DFT results

Mg3BN3 in P4/mmm, -0.8% biaxial strain in the (001) plane by PBEsol => calculated band gap 0.26 eV
tetragonal Ti$_6$IrCo in I4/mmm, No. 139 by HSE06 => calculated band gap 0.00 eV
monoclinic CsAlThS$_4$ in P2$_1$/m, No. 11 by HSE06 => calculated band gap 3.23 eV
monoclinic K$_2$N$_2$Se in C2/c, No. 15 by r2SCAN+rVV10 => calculated band gap 1.97 eV
monoclinic K$_2$Ag$_2$CaCl$_6$ in C2/m, No. 12 by HSE06 => calculated band gap 4.42 eV
monoclinic GaCrTe$_3$ in P2$_1$/m, No. 11 by HSE06 => calculated band gap 0.50 eV
PtRh2Ga in Cmmm by LDA => calculated band gap 0.00 eV
orthorhombic LaPS in Pnma, No. 62, uniaxially strained by +3% along [100], zero transverse strain by r²SCAN => calculated band gap 0.45 eV
rhombohedral SnSe$_2$ in R-3m, No. 166, constrained to the PtSe$_2$ lattice by HSE06 => calculated band gap 0.42 eV [lab value: unstrained SnSe2 (P-3m1): band gap 1.05 eV (approximate value)]
LaRuCuB2 in I-4m2 by HSE12s => calculated band gap 0.00 eV
monoclinic NaTlZnS$_2$ in C2/m, No. 12 by evGW0@PBEsol => calculated band gap 2.25 eV
tetragonal ordered Rb$_{0.5}$Na$_{0.5}$CuF$_3$ in P4/mmm, No. 123 by HSE06 => calculated band gap 1.86 eV
Sn0.738Hf0.262O2 in P42/mnm, random alloy by HSE06 => calculated band gap 3.61 eV
La6Co2Pd in P-31m, (11-20) surface, 13.9 Å film by HSE12s => calculated band gap 0.00 eV
ThCr2Si2-type GdIr$_2$Si$_2$, +1% (001) biaxial strain by HSEsol => calculated band gap 0.00 eV
monoclinic CaCuGe$_2$O$_6$ in C2/c, No. 15 by HSE06 => calculated band gap 3.57 eV
orthorhombic RbPbInTe$_3$ in Cmcm, No. 63 by r2SCAN+rVV10 => calculated band gap 0.84 eV
orthorhombic TaNb$_2$N$_3$ in Immm, No. 71, 3 GPa by SCAN => calculated band gap 0.00 eV
In2Te3 in Imm2, on the r2SCAN+rVV10 structure by DD-RSH-CAM with spin-orbit coupling => calculated band gap 1.02 eV [lab value: In2Te3 (sphalerite, high-temperature, F-43m): band gap 1.0 eV (298 K, approximate)]
β-MoB in Cmcm, -0.5% biaxial strain in the (100) plane by TASK => calculated band gap 0.00 eV [lab value: unstrained MoB (β, Cmcm): band gap 0 eV (metallic, no gap)]
triclinic C$_{22}$H$_{42}$N$_4$NiO$_6$ in P-1, No. 2 by HSE06 => calculated band gap 4.71 eV
orthorhombic AgC$_2$N$_3$ in Pnma, No. 62, -3% (001) biaxial strain by PBEsol => calculated band gap 3.08 eV
monoclinic Ag$_2$PdBr$_8$ in C2/m, No. 12 by r2SCAN+rVV10 => calculated band gap 0.53 eV
cubic SrNbF$_6$ in Fm-3m, No. 225, uniaxial strain ε = -3.6% along [110] by MS2 => calculated band gap 0.00 eV